[r²SCAN] Cu2AgF6 (C2/m, monoclinic): energy above hull = 15 meV/atom, cohesive energy = 3.43 eV/atom, states at Fermi level = 0.31 per eV per atom, unenhanced Sommerfeld coefficient = 6.66 mJ/(mol K²), density = 5.05 g/cm³
[r²SCAN] CdAuEu (Pnma, orthorhombic): energy above hull = 0.0 meV/atom, cohesive energy = 2.91 eV/atom, states at Fermi level = 0.70 per eV per atom, unenhanced Sommerfeld coefficient = 4.92 mJ/(mol K²), density = 10.3 g/cm³, formation energy with spin-orbit coupling = -0.694 eV/atom
[r²SCAN] PtV3Hf2 (R-3m, rhombohedral): energy above hull = 0.0 meV/atom, cohesive energy = 5.89 eV/atom, states at Fermi level = 0.81 per eV per atom, unenhanced Sommerfeld coefficient = 11.46 mJ/(mol K²), density = 12 g/cm³, formation energy with spin-orbit coupling = -0.494 eV/atom
[r²SCAN] Pd2Ni3La (P6/mmm, hexagonal): energy above hull = 87 meV/atom, cohesive energy = 4.70 eV/atom, states at Fermi level = 0.71 per eV per atom, unenhanced Sommerfeld coefficient = 10.08 mJ/(mol K²), density = 9.15 g/cm³
[r2SCAN+rVV10] La5As4Te (Immm, orthorhombic): energy above hull = 10 meV/atom, cohesive energy = 5.45 eV/atom, states at Fermi level = 0.23 per eV per atom, unenhanced Sommerfeld coefficient = 5.5 mJ/(mol K²), density = 6.16 g/cm³, formation energy with spin-orbit coupling = -1.866 eV/atom
[r²SCAN] Ni3Y2P (Fmmm, orthorhombic): energy above hull = 94 meV/atom, cohesive energy = 5.03 eV/atom, states at Fermi level = 0.46 per eV per atom, unenhanced Sommerfeld coefficient = 6.54 mJ/(mol K²), density = 6.28 g/cm³
[r²SCAN] PtRhSr6Ba2 (Fm-3m, cubic): energy above hull = 51 meV/atom, cohesive energy = 2.88 eV/atom, states at Fermi level = 0.64 per eV per atom, unenhanced Sommerfeld coefficient = 15.2 mJ/(mol K²), density = 4.07 g/cm³, formation energy with spin-orbit coupling = -0.264 eV/atom
[r²SCAN] Mg5Y3 (Cmmm, orthorhombic): energy above hull = 22 meV/atom, cohesive energy = 2.70 eV/atom, states at Fermi level = 0.69 per eV per atom, unenhanced Sommerfeld coefficient = 13.04 mJ/(mol K²), density = 3.04 g/cm³